gadolinium molybdenum oxide (Gd₂MoO₆) (I-42m) by r²SCAN -> volume of the unit cell (Z = 2) 265.7 Å³
KTl₃Bi₂O₂(BO₃)₂ (P1) by r²SCAN -> volume of the unit cell (Z = 1) 289.4 Å³
Ga₆NP₂As₃ (Cm) by PET-MAD-S 1.6 (machine-learned potential) -> volume of the unit cell 474.7 Å³, number of atoms in the cell 24
K2HfO3 (Pnma) by GGA-PBEsol -> volume of the unit cell 417.1 Å³, number of atoms in the cell 24, volume per atom 17.38 Å³
molybdenum tungsten sulfide (MoWS₄) (P-3m1) by PBE+D3(BJ) -> volume of the unit cell 208.1 Å³, number of formula units Z 2
BeCu₂GeSe₄ (I-4) by r²SCAN -> volume of the unit cell 324.1 Å³, number of formula units Z 2
iridium nickel silicide (Ir₂NiSi₆) (Immm) by MACE-MPA-0 (machine-learned potential) -> volume of the unit cell (18 atoms) 268.4 Å³
Co (Fm-3m) by r²SCAN -> volume of the unit cell (4 atoms) 43.69 Å³, volume per atom 10.92 Å³